Simulation summary

r2SCAN + SOC gives C₁₁H₁₃N₅O₅ (P1, triclinic) a r2SCAN-calculated gap including spin-orbit effects of 3.22 eV.
r2SCAN+rVV10 gives MoSi2N4 on SnS an E_b of 17.68 meV/Å^2, an interlayer spacing of 3.437 Å and a dipole-induced potential step at the interface of -0.211 eV.
r2SCAN + SOC predicts that valence-band holes in C₁₈H₂₆K₂N₂O₄S₄ (P1̄, triclinic) (remark: The holes are so heavy that they may hop rather than move in bands, which the calculation assumes) has a peak relaxation-time-normalized power factor at 300 K of 1.8 ×10¹⁰ W/(m K² s), a peak relaxation-time-normalized power factor at 600 K of 1.7 ×10¹⁰ W/(m K² s) and a peak relaxation-time-normalized power factor at 900 K of 1.5 ×10¹⁰ W/(m K² s).
HSE06 predicts that MgZn2Mn3O8 (P1) has a theoretical E_g (direct) of 2.56 eV.
r2SCAN+rVV10 predicts that Cl6 K1 Np1 Pu1 (P3̄1c, trigonal) has a magnetic moment of 1.11 Bohr magnetons per atom.
HSE06 gives the (100) Co2 Sn1 Zr2 surface (Cmmm, orthorhombic) (3.9-Å-thick slab) a WF of 3.80 eV.
r2SCAN gives Al1 Ti2 (Immm, orthorhombic) an E_f of -0.32 eV/atom.
r2SCAN+D3(BJ) predicts that CaS₂ (calcium disulphide) (P3̄m1, trigonal) has an E_f of -0.85 eV/atom.
r2SCAN gives NaPuBe2H8 (P-3) a J_s of 0.46 T and a spin polarisation P(E_F) of 100 %.
r2SCAN gives Mg2 Nb1 Ni3 Sb3 (Cc, monoclinic) a shear modulus G of 70.9 GPa, a modulus of elasticity of 175 GPa, a negative ratio of transverse to axial strain of 0.24, a ρ_calc of 6.98 g/cm^3, a modulus of hydrostatic compression of 111 GPa and a Ranganathan–Ostoja-Starzewski anisotropy index of 0.00.
r2SCAN+rVV10 gives Cl6 Hg1 Rb1 Sc1 (P3̄1c, trigonal) an unsigned quadrupole coupling constant (QCC) of Sc of 2.26 MHz, a highest-frequency Sc NQR line of 0.484 MHz, an electric field gradient V_zz at Cl of -6.79 ×10²¹ V/m², an EFG asymmetry (Cl) of 0.70, an unsigned quadrupole coupling constant (QCC) of Cl of 13.4 MHz and a highest-frequency Cl NQR line of 7.24 MHz.
r2SCAN + SOC gives Cs2TiO3 (Cmcm) a SOC-induced valence-band spin splitting of 0.00 meV, a linear spin-splitting coefficient for holes of 0.00 eV Å, a spin-orbit-induced spin splitting in the conduction band of 0.00 meV and a spin-splitting strength α in the conduction band of 0.00 eV Å.
r2SCAN predicts that As7 Ga8 P1 (F4̄3m, cubic) has an elastic stiffness constant C11 of 120 GPa, an elastic stiffness constant C12 of 51.4 GPa and an elastic stiffness constant C44 of 61.8 GPa.
r2SCAN+D3(BJ) gives Cl6 Cu2 Sn1 (R3, rhombohedral) (+3% biaxial strain parallel to (0001)) a lowest q = 0 optical phonon frequency ν_opt (minus sign if imaginary) of 62.58 1/cm.
r2SCAN gives Ag1 Ga8 Y2 (P4/mmm, tetragonal) a number of 4p electrons per gallium atom in filled states of 1.9 and a Ga 4p-band center vs. E_F (occupied states) of -3.47 eV.
As measured, O12 Sm6 W1 (phase not stated) has a formation enthalpy of -6508.6 kJ/mol. r2SCAN gives O12 Sm6 W1 (R3̄, rhombohedral) (remark: 4f levels left out) a ΔE_hull of 0.0 meV atom⁻¹, a ρ_calc of 7.70 g/cm^3 and a ΔH_f (incl. SOC) of -3.512 eV/atom.
r2SCAN+U gives Cu2 F8 K1 Sn1 (P1̄, triclinic) a Cu spin moment magnitude (with SOC) of 0.41 μB and a net μ_spin (SOC) of 0.99 μB per formula unit.
r2SCAN with HSE06 band edges predicts that a Ge_B center in kotoite-type trimagnesium diborate has an emission FWHM at 300 K for hole capture in charge state -1 of 0.96 eV.
HSE06 predicts that As1 Ca3 Sb1 (Cmce, orthorhombic) has a theoretical electronic band gap of 0.26 eV.
r2SCAN predicts that Ca4 S5 Sc1 (I4/mmm, tetragonal) has a R at λ = 450 nm of 14 %, a R at λ = 550 nm of 11 %, a R at λ = 633 nm of 9 % and a R at λ = 650 nm of 8 %.
r2SCAN gives Fe1 Mn3 (Amm2, orthorhombic) an E_f of 0.15 eV/atom.
r2SCAN+U+rVV10 gives scacchite (MnCl2) (R-3m) a mean atomic volume of 22.9 Å^3/atom.
r2SCAN gives a v_Ir⁰ center in α-NdIr₂Si₂ (Ir-rich) an energy of formation of 2.47 eV.
r2SCAN+rVV10 predicts that F4̄3m InSb(111)A covered by P3̄m1 Ta₂C(0001) has a shortest film–substrate distance of 2.77 Å and an interfacial dipole shift of 0.729 eV.